Task: estimate the r²SCAN result for Hf2Pd2GaSb in I-42d (at 600 K).
Answer: κ$_{L}$ along a 4.9 W/(m·K), κ$_{L}$ along b 4.9 W/(m·K) and lattice thermal conductivity along [001] 4.7 W/(m·K)

Q: What does r2SCAN+U give for FeAs$_{2}$O$_{6}$ in C2/m (temp. 300 K)?
A: The κ$_{L}$ along a is 22 W/(m·K), the κ$_{L}$ along b is 21 W/(m·K) and the lattice thermal conductivity along [001] is 9.3 W/(m·K).

Task: estimate the r²SCAN result for AlGaMgS$_{4}$ in I$\bar{4}$ (temp. 600 K).
Answer: κ$_{L}$ along a 4.7 W/(m·K), κ$_{L}$ along b 4.7 W/(m·K) and lattice thermal conductivity along [001] 6.6 W/(m·K)

Task: estimate the r²SCAN result for CaSe$_{2}$ in I4/mcm (temp. 600 K).
Answer: κ$_{L}$ along a 1.8 W/(m·K), κ$_{L}$ along b 1.8 W/(m·K) and lattice thermal conductivity along [001] 1.4 W/(m·K)

Task: estimate the r2SCAN+U result for Lu$_{2}$CoS$_{2}$O$_{14}$Te$_{2}$ in P$\bar{1}$ (temp. 300 K).
Answer: lattice thermal conductivity 2.2 W/(m·K), isotopically pure lattice thermal conductivity 2.2 W/(m·K), lattice contribution to the thermal conductivity with 100 nm grains 1.6 W/(m·K), thermal diffusivity due to phonons 1.1 mm²/s, isochoric heat capacity Cv 2.07 MJ/(m³ K) and heat-capacity-weighted relative anharmonic linewidth (% of phonon frequency) 2.8

Task: estimate the r2SCAN+U result for BiMnO$_{5}$P in P$\bar{1}$ (temp. 300 K).
Answer: lattice thermal conductivity 2.9 W/(m·K), isotopically pure lattice thermal conductivity 2.9 W/(m·K), lattice contribution to the thermal conductivity with 100 nm grains 2.0 W/(m·K), thermal diffusivity due to phonons 1.3 mm²/s, isochoric heat capacity Cv 2.27 MJ/(m³ K) and heat-capacity-weighted relative anharmonic linewidth (% of phonon frequency) 2.7

Q: What does r2SCAN+rVV10 give for CdSb$_{2}$ in I4$_{1}$22 (temp. 300 K)?
A: The lattice thermal conductivity is 1.7 W/(m·K), the isotopically pure lattice thermal conductivity is 1.8 W/(m·K), the lattice contribution to the thermal conductivity with 100 nm grains is 1.1 W/(m·K), the thermal diffusivity due to phonons is 1.4 mm²/s, the isochoric heat capacity Cv is 1.28 MJ/(m³ K) and the heat-capacity-weighted relative anharmonic linewidth (% of phonon frequency) is 3.1.

Q: What does r²SCAN give for YSiF$_{7}$ in P2$_{1}$ (temp. 300 K)?
A: The lattice thermal conductivity is 2.4 W/(m·K), the isotopically pure lattice thermal conductivity is 2.4 W/(m·K), the lattice contribution to the thermal conductivity with 100 nm grains is 2.1 W/(m·K), the thermal diffusivity due to phonons is 0.93 mm²/s, the isochoric heat capacity Cv is 2.57 MJ/(m³ K) and the heat-capacity-weighted relative anharmonic linewidth (% of phonon frequency) is 3.0.

Q: What does r2SCAN+rVV10 give for CdZn4Te4S in Imm2 (at 300 K)?
A: The κ$_{L}$ along a is 10 W/(m·K), the κ$_{L}$ along b is 7.4 W/(m·K) and the lattice thermal conductivity along [001] is 8.1 W/(m·K).

Task: estimate the r²SCAN result for GdPS in Pnma (temp. 600 K).
Answer: κ$_{L}$ along a 3.4 W/(m·K), κ$_{L}$ along b 4.3 W/(m·K) and lattice thermal conductivity along [001] 1.7 W/(m·K)

Q: What does r²SCAN give for LaSF in P63/mmc (at 300 K)?
A: The κ$_{L}$ along a is 4.5 W/(m·K), the κ$_{L}$ along b is 4.5 W/(m·K) and the lattice thermal conductivity along [001] is 3.4 W/(m·K).

Task: estimate the r2SCAN+U result for orthorhombic MoPO₄ in No. 63 (evaluated at temperature T = 600 K).
Answer: κ$_{L}$ along a 15 W/(m·K), κ$_{L}$ along b 9.0 W/(m·K) and lattice thermal conductivity along [001] 11 W/(m·K)

Task: estimate the r2SCAN+rVV10 result for Sr6SeS5 in C2/m (at 300 K).
Answer: κ$_{L}$ along a 8.5 W/(m·K), κ$_{L}$ along b 7.8 W/(m·K) and lattice thermal conductivity along [001] 8.8 W/(m·K)

Q: What does r²SCAN give for BaCuCO$_{3}$F$_{2}$ in Pbcm (temp. 300 K)?
A: The κ$_{L}$ along a is 1.3 W/(m·K), the κ$_{L}$ along b is 1.7 W/(m·K) and the lattice thermal conductivity along [001] is 1.7 W/(m·K).

Task: estimate the r2SCAN+U result for Ga$_{3}$FeLa$_{4}$O$_{12}$ in P$\bar{1}$ (temp. 300 K).
Answer: lattice thermal conductivity 4.4 W/(m·K), isotopically pure lattice thermal conductivity 4.4 W/(m·K), lattice contribution to the thermal conductivity with 100 nm grains 3.1 W/(m·K), thermal diffusivity due to phonons 1.6 mm²/s, isochoric heat capacity Cv 2.82 MJ/(m³ K) and heat-capacity-weighted relative anharmonic linewidth (% of phonon frequency) 3.1

Task: estimate the r²SCAN result for AlCu$_{2}$BS$_{4}$ in I$\bar{4}$ (temp. 600 K).
Answer: κ$_{L}$ along a 3.0 W/(m·K), κ$_{L}$ along b 3.0 W/(m·K) and lattice thermal conductivity along [001] 3.6 W/(m·K)

Task: estimate the r2SCAN+rVV10 result for Al2SbP in P-4m2 (at 300 K).
Answer: κ$_{L}$ along a 49 W/(m·K), κ$_{L}$ along b 49 W/(m·K) and lattice thermal conductivity along [001] 33 W/(m·K)

Q: What does r²SCAN give for Gd2GeO5 in C2/c (at 600 K)?
A: The κ$_{L}$ along a is 1.6 W/(m·K), the κ$_{L}$ along b is 1.5 W/(m·K) and the lattice thermal conductivity along [001] is 1.6 W/(m·K).

Task: estimate the r2SCAN+rVV10 result for Sr$_{3}$AsP in P2$_{1}$/c (temp. 300 K).
Answer: lattice thermal conductivity 1.5 W/(m·K), isotopically pure lattice thermal conductivity 1.5 W/(m·K), lattice contribution to the thermal conductivity with 100 nm grains 1.2 W/(m·K), thermal diffusivity due to phonons 1.2 mm²/s, isochoric heat capacity Cv 1.27 MJ/(m³ K) and heat-capacity-weighted relative anharmonic linewidth (% of phonon frequency) 2.2

Task: estimate the r²SCAN result for palladium selenite in Pnma (temp. 300 K).
Answer: lattice thermal conductivity 6.8 W/(m·K), isotopically pure lattice thermal conductivity 6.9 W/(m·K), lattice contribution to the thermal conductivity with 100 nm grains 4.5 W/(m·K), thermal diffusivity due to phonons 3.0 mm²/s, isochoric heat capacity Cv 2.28 MJ/(m³ K) and heat-capacity-weighted relative anharmonic linewidth (% of phonon frequency) 1.7

Task: estimate the r2SCAN+rVV10 result for PdBa$_{6}$S$_{5}$ in C2/m (temp. 300 K).
Answer: κ$_{L}$ along a 4.1 W/(m·K), κ$_{L}$ along b 3.8 W/(m·K) and lattice thermal conductivity along [001] 4.2 W/(m·K)

Q: What does r²SCAN give for RuSiP$_{3}$O$_{11}$ in R$\bar{3}$c (temp. 300 K)?
A: The lattice thermal conductivity is 4.9 W/(m·K), the isotopically pure lattice thermal conductivity is 4.9 W/(m·K), the lattice contribution to the thermal conductivity with 100 nm grains is 3.3 W/(m·K), the thermal diffusivity due to phonons is 2.4 mm²/s, the isochoric heat capacity Cv is 2.08 MJ/(m³ K) and the heat-capacity-weighted relative anharmonic linewidth (% of phonon frequency) is 1.4.

Q: What does r2SCAN+U give for franklinite (zinc ferrite) (temp. 600 K)?
A: The lattice thermal conductivity is 8.7 W/(m·K), the isotopically pure lattice thermal conductivity is 8.8 W/(m·K), the lattice contribution to the thermal conductivity with 100 nm grains is 5.1 W/(m·K), the thermal diffusivity due to phonons is 2.4 mm²/s, the isochoric heat capacity Cv is 3.59 MJ/(m³ K) and the heat-capacity-weighted relative anharmonic linewidth (% of phonon frequency) is 4.3.

Q: What does r2SCAN+U give for HfMnO$_{4}$ in P2/c (temp. 300 K)?
A: The lattice thermal conductivity is 4.2 W/(m·K), the isotopically pure lattice thermal conductivity is 4.2 W/(m·K), the lattice contribution to the thermal conductivity with 100 nm grains is 3.6 W/(m·K), the thermal diffusivity due to phonons is 1.4 mm²/s, the isochoric heat capacity Cv is 2.93 MJ/(m³ K) and the heat-capacity-weighted relative anharmonic linewidth (% of phonon frequency) is 2.2.